According to DFT-r2SCAN, Mn2CoSb [F-43m] has a volume of the unit cell of 230.9 Å³ and a number of atoms in the cell of 16.
According to DFT-r2SCAN, Sc4GeSe3 [I4/mmm] has a unit cell volume of 328.6 Å³, a number of formula units Z of 2 and a volume per atom of 20.54 Å³.
At the GAM level, SrCuRuGe2 [I-4m2] shows a volume of the conventional unit cell (Z = 2) of 196.1 Å³.
According to GFN1-xTB (tight binding), Ge2Si3 [R-3m] has a volume of the conventional unit cell (hexagonal axes) of 686.6 Å³ and a number of formula units Z of 6.
According to r²SCAN+rVV10, orthorhombic Bi2Se3 has a cell volume of 569.0 Å³ and a number of formula units Z of 4.
According to DFT-HSE06, Ti2AlSn [I-4m2] has a unit-cell volume of 139.8 Å³, a number of atoms in the cell of 8 and a volume per atom of 17.48 Å³.
According to PET-OMat-S (machine-learned potential), tetragonal TlSe [I4/mcm] has a unit cell volume (16 atoms) of 486.2 Å³.
At the DFT-r2SCAN level, Chevrel phase LiMo6Se8 [R-3] shows a volume of the unit cell (hexagonal axes, Z = 3) of 939.6 Å³ and a volume per atom of 20.88 Å³.
According to DFT-r2SCAN, Hf2ZrW3N6 [P-62m] has a cell volume V (12 atoms) of 132.3 Å³.
According to DFT-r2SCAN, Ga4PAs2Sb [P3m1] has a cell volume V of 188.6 Å³, a number of formula units Z of 1 and a volume per atom of 23.57 Å³.
According to DFT-r2SCAN, Ti8C5 [R-3m] has a conventional cell volume (hexagonal axes) of 482.0 Å³ and a number of formula units Z of 3.
According to DFT-r2SCAN, K3TlF4 [R3m] has a unit cell volume (hexagonal axes) of 470.6 Å³ and a number of formula units Z of 3.